Calculated properties

At the r2SCAN level, MgPd4Sn5 (C2/m, No. 12) shows a reflectance (450 nm) of 59 %, a reflectance (550 nm) of 65 %, a reflectance (633 nm) of 65 % and a reflectance (650 nm) of 65 %.
At the r2SCAN, against HSE06's band edges level, a copper substitutional on aluminum (CuAl) in aluminum monoxycarbide (Al2CO) (R-3m, No. 166) shows a defect's deepest level, from the nearer band edge of 0.79 eV.
At the GW (G0W0@r2SCAN) level, C8H9NS (P-1, No. 2) shows a theoretical band gap of 4.49 eV.
At the r2SCAN+rVV10 level, a (01-18)-oriented surface of ZnInAsTe (R3m, No. 160) (terminated by a half layer of InAs, with ZnTe beneath) shows a mean surface energy of 0.65 J/m² and a mean tensile surface stress averaged over directions of 0.4 N/m.
At the r2SCAN level, Ba6Sn2P (P21/c, No. 14) shows an elastic constant (C44) of 12.4 GPa, an elastic constant (C55) of 9.9 GPa, an elastic constant (C66) of 11.8 GPa, an elastic constant (C15) of -0.3 GPa, an elastic constant (C25) of 0.4 GPa and an elastic constant (C35) of 0.9 GPa.
According to r2SCAN, Ba2NiCuAs2 (P-6m2) has a field gradient Vzz (Ba) of -9.93 ×10²¹ V/m², a field gradient's asymmetry (Ba) of 0.00, a quadrupole coupling size (Ba) of 56.7 MHz, a highest NQR line (Ba) of 28.3 MHz, a field gradient Vzz (Cu) of 9.16 ×10²¹ V/m² and a field gradient's asymmetry (Cu) of 0.00.
At the HSE06 level, the carbon-zirconium pair (CO–ZrSi) in alpha-quartz silica (P3221, No. 154) (remark: C_O–Zr_Si(-1) has rearranged away from the named sites) shows a transition level above valence band (0/-1) of 4.06 eV and a transition level below conduction band (0/-1) of 3.72 eV.
At the r2SCAN shifted to the HSE06 gap level, Na2TlGdO4 (Fmmm, No. 69) shows a theoretical onset above band gap of 0.13 eV, an onset of direct absorption at 10 per μm of 3.75 eV, a direct absorption at 589 nm of 0.00 per μm and an efficiency of an ideal solar cell 0.5 μm thick by direct absorption of 14.1 %.